When ScAlN$_{2}$ (space group C2/m) is calculated with SevenNet-0 (machine-learned potential), the volume of the unit cell is 187.5 Å³ and the number of formula units Z is 4.
When TiMo$_{3}$ (space group Fm$\bar{3}$m) is calculated with SCAN, the unit cell volume (16 atoms) is 247.2 Å³.
When Zn$_{2}$SnSiP$_{4}$ (space group I$\bar{4}$) is calculated with r2SCAN+rVV10, the unit cell volume is 327.4 Å³ and the number of formula units Z is 2.
We ran LDA on Ir$_{2}$RhZn (space group I$\bar{4}$m2) and found that its volume of the unit cell is 107.9 Å³, its number of atoms in the cell is 8 and its volume per atom is 13.48 Å³.
When HfN (space group P63/mmc) is calculated with HSE, the unit-cell volume is 46.32 Å³, the number of atoms in the cell is 4 and the volume per atom is 11.58 Å³.
We ran PET-MAD-S 1.6 (machine-learned potential) on SiGe (space group P3m1) and found that its conventional cell volume is 128.4 Å³, its number of atoms in the cell is 6 and its volume per atom is 21.39 Å³.
We ran GGA-PBEsol on Mg$_{2}$N$_{2}$S (space group C2/m) and found that its unit cell volume is 134.2 Å³, its number of atoms in the cell is 10 and its volume per atom is 13.42 Å³.
When InCuHfS$_{3}$ (space group P2$_{1}$/m) is calculated with PET-OMat-S (machine-learned potential), the unit cell volume (Z = 2) is 267.3 Å³ and the volume per atom is 22.28 Å³.
We ran GGA-PBEsol on Ir3Mg4 (space group R-3m) and found that its cell volume (hexagonal axes) is 337.9 Å³ and its number of atoms in the cell is 21.
We ran r2SCAN+SOC on CaYS2 (space group C2/m) and found that its volume of the conventional unit cell (8 atoms) is 174.9 Å³.
When HfTiPd$_{4}$ (space group Pmma) is calculated with PET-OMat-S (machine-learned potential) (remark: doubtful: it relaxed to a cell whose proportions differ from the given one's by over 8%), the unit cell volume (24 atoms) is 392.9 Å³.
We ran r²SCAN on Gd2TiPt5Se (space group I4/mmm) and found that its conventional cell volume (36 atoms) is 679.3 Å³ and its volume per atom is 18.87 Å³.
When Th2SnN2 (space group I4/mmm) is calculated with r²SCAN, the unit-cell volume is 235.3 Å³ and the number of atoms in the cell is 10.
We ran r²SCAN on RbFe$_{12}$Co$_{14}$Ga$_{4}$ (space group P3m1) and found that its unit cell volume is 415.1 Å³, its number of formula units Z is 1 and its volume per atom is 13.39 Å³.
When RbAuO2 (space group Cmcm) is calculated with MACE-MPA-0 (machine-learned potential), the unit cell volume (16 atoms) is 372.0 Å³.
When chalcopyrite ZnSnAs2 (space group I-42d) is calculated with PET-OMAD-S (machine-learned potential), the volume of the unit cell is 401.0 Å³, the number of atoms in the cell is 16 and the volume per atom is 25.06 Å³.